Calculated properties

With r2SCAN+rVV10, we obtain for Fm-3m CaTe(100) on I-42d SiO2(110) a shortest interatomic distance across the interface of 2.21 Å.
With SCAN, we obtain for AuBa2P in Fm-3m, cubic a volume per atom of 30.4 Å³ per atom.
Calculations on UCa2K3S6 in C2/m, monoclinic with r2SCAN+rVV10 yield an EFG tensor eigenvalue V_zz for Ca of 0.99 ×10²¹ V/m², a (V_xx − V_yy)/V_zz at the Ca site of 0.09, a magnitude of e²qQ/h at the Ca site of 0.978 MHz and a Ca NQR frequency ν_NQR (highest line) of 0.209 MHz.
Calculations on Ga6Rh4Sr in P-6m2, hexagonal with DFT (r2SCAN) yield a density of states N(E) averaged over approximately E_F ± 0.4 eV of 0.409 states/eV per atom.